Simulation summary

Formula	Symmetry	Theory	Volume of the conventional unit cell (hexagonal axes) [Å³]	Number of formula units Z
Si4GePt3	R3	MACE-MPA-0 (machine-learned potential)	407.2	3